First-principles data

formula; symmetry; theory; result
AgAlC4N4; P-43m; WC; cell volume V (Z = 1) 231.5 Å³
WCo2Ru; P4/mmm; r2SCAN meta-GGA; "volume of the unit cell (Z = 1) 49.92 Å³; volume per atom 12.48 Å³"
RuP2O6; C2/c; r2SCAN meta-GGA; "unit cell volume (Z = 8) 866.2 Å³; volume per atom 12.03 Å³"
Ga4TeSeS2; P3m1; PBE+D3(BJ); "volume of the conventional unit cell 195.6 Å³; number of atoms in the cell 8"
intermetallic MnOs6Ga; P-6m2; DFT (PBEsol); "cell volume 108.3 Å³; number of formula units Z 1"
indium niobium molybdenum sulfide (InNbMo2S6); P-62m; r2SCAN+rVV10; unit cell volume (Z = 1) 214.9 Å³
Zn2Y2Cu2As3P; Cm; HISS; "unit cell volume 382.6 Å³; number of formula units Z 2"
ZrSiSe; P4/nmm; r2SCAN meta-GGA; volume of the conventional unit cell (6 atoms) 112.7 Å³